Simulation summary

[PET-OMat-S (machine-learned potential)] Si3Sb4 [P-43m] (remark: without LO-TO splitting): highest Γ-point phonon frequency = 348 cm^-1
[HSE12s] Al2MgO4 spinel [Fd-3m], +1.6% axial strain in the [110] direction: theoretical min. direct gap = 7.459 eV
[r²SCAN+rVV10] Br3LiNaTl [P2_1/m]: mean Bader charge on sodium atoms = 0.87 e, mean Bader charge on lithium atoms = 0.89 e, mean Bader charge on thallium atoms = 0.69 e, mean Bader charge on bromine atoms = -0.82 e
[r²SCAN+U+rVV10] F6Mn [P-1]: magnetization = 0.14 T
[HSE06 with spin–orbit coupling] CaO2 [C2/c], holes: maximum S²σ/τ at 300 K = 25 ×10¹⁰ W/(m K² s), maximum S²σ/τ at 600 K = 42 ×10¹⁰ W/(m K² s), maximum S²σ/τ at 900 K = 48 ×10¹⁰ W/(m K² s)
[r2SCAN] AgCu4 [Pmmn]: imaginary part of the interband dielectric function at 0.5 eV = 30, imaginary part of the interband dielectric function at 0.75 eV = 16, imaginary part of the interband dielectric function at 1 eV = 5.3, imaginary part of the interband dielectric function at 1.25 eV = 2.2, imaginary part of the interband dielectric function at 1.5 eV = 1.6, imaginary part of the interband dielectric function at 2 eV = 6.4
[r2SCAN] F6HgLiNa2 [P1]: opposite-spin valence band edge below the VBM = 0.20 eV, spin splitting between the conduction band edges = 3.70 eV
[r²SCAN+rVV10 with HSE06 band edges] K3AlAs2 [P-1], Al vacancy, site 2i at 0.43 0.28 0.08 (remark: further charges may be stable): N_unpaired (q = +1) = 0.00, N_unpaired (q = -1) = 0.00, N_unpaired (q = -2) = 1